First-principles data

A neutral lithium vacancy in cubic Li3SbTe4 in P-43m, cubic (32-site supercell) was studied in PBE+D3(BJ), where its total spin magnetic moment of the cell equals 0.998 μB and its largest local magnetic moment (spin contribution) equals 0.192 μB.
Substitutional germanium on the silicon site in gamma-nickel orthosilicate (1 of 4 replaced) was studied in PBEsol, where its total spin magnetic moment of the cell equals 16 μB and its largest local magnetic moment (spin contribution) equals 1.550 μB.
Substitutional gallium on the lead site in scotlandite (lead sulfite) (1 of 6 replaced) was studied in PBEsol, where its total spin magnetic moment of the cell equals 1 μB.
Within rVV10, substitutional bismuth on the tellurium site (site 2 of 4) in trigonal ordered W0.25Mo0.75SeTe in P3m1, trigonal (1 of 12 replaced) (remark: doubtful) is found to have a total spin magnetic moment of the cell of 0.366 μB and a largest local magnetic moment (spin contribution) of 0.054 μB.
Ge substituting for Ga (next to 3 As and 1 Sb) in In2GaSbAs2 in P3m1 (1 in 6) was studied in PW91 (remark: doubtful), where its total spin magnetic moment of the cell equals 0.000 μB and its largest local magnetic moment (spin contribution) equals 0.000 μB.
Within r2SCAN, a neutral aluminum vacancy (site 3 of 4) in monoclinic InGaAl4N6 in Cm, monoclinic (24-site supercell) is found to have a total spin magnetic moment of the cell of 3 μB and a largest local magnetic moment (spin contribution) of 0.564 μB.
Al substituting for Ge in SnGe2SiO8 in C2 (1 in 4) was studied in rSCAN, where its total spin magnetic moment of the cell equals 1 μB and its largest local magnetic moment (spin contribution) equals 0.285 μB.
A neutral Ge-on-Hg antisite in V6HgGe in Pm-3 (32-atom cell) was studied in vdW-DF2, where its total spin magnetic moment of the cell equals 0.330 μB and its largest local magnetic moment (spin contribution) equals 0.017 μB.
Within PBE+D3(BJ), substitutional bromine on the sulfur site in trigonal ordered In0.5Ga0.5S0.25Se0.75 in P3m1, trigonal (1 of 4 replaced) (remark: doubtful: the moment doesn't fit the electron count, so bands are partly filled on this k-mesh) is found to have a total spin magnetic moment of the cell of 0.669 μB and a largest local magnetic moment (spin contribution) of 0.045 μB.
Within r2SCAN, substitutional lead on the indium site in rhombohedral ScCdInO4 in R3m, rhombohedral (1 of 4 replaced) (remark: doubtful) is found to have a total spin magnetic moment of the cell of 0.125 μB and a largest local magnetic moment (spin contribution) of 0.020 μB.
Within PBE, substitutional phosphorus on the oxygen site (site 1 of 4) in orthorhombic ordered Sn0.75Ge0.25O2 in Pmmm, orthorhombic (1 of 16 replaced) is found to have a total spin magnetic moment of the cell of 1.042 μB and a largest local magnetic moment (spin contribution) of 0.314 μB.
Within LDA (VWN), Te substituting for Br in Na3OBr in Pm-3m (1 in 8) is found to have a total spin magnetic moment of the cell of 1 μB and a largest local magnetic moment (spin contribution) of 0.180 μB.
Ca substituting for Y in a sheet of YInSSe2 (25% Ca) was studied in HSEsol (remark: doubtful: a missing or small moment may come from starting with too little spin, or none), where its total spin magnetic moment of the cell equals 0.000 μB and its largest local magnetic moment (spin contribution) equals 0.000 μB.
Within PBEsol, Mg substituting for In (site 1 of 2) in In2Ga2AlP5 in Cm (1 in 6) (remark: doubtful) is found to have a total spin magnetic moment of the cell of 0.269 μB and a largest local magnetic moment (spin contribution) of 0.022 μB.
Substitutional carbon on the nitrogen site (next to 1 Hf and 3 Si) in rhombohedral Hf3Si3N8 in R-3m, rhombohedral (1 of 16 replaced) was studied in PBE (remark: doubtful: the moment doesn't fit the electron count, so bands are partly filled on this k-mesh), where its total spin magnetic moment of the cell equals 0.629 μB and its largest local magnetic moment (spin contribution) equals 0.220 μB.
Within r2SCAN, Cu substituting for Zn in Cs2MgZnF6 in Fm-3m (1 in 4) is found to have a total spin magnetic moment of the cell of 1 μB and a largest local magnetic moment (spin contribution) of 0.781 μB.